Calculated properties

Calculations on LiNbO3-type MgTiO$_{3}$ (space group R3c) with r²SCAN yield a NLO coefficient d$_{powder}$ of 11.5 pm/V, a maximum second-order NLO coefficient d for co-polarized fundamental and SH waves of 22.2 pm/V and a nonlinear optical Miller delta δ$_{M}$ of 0.229 pm/V.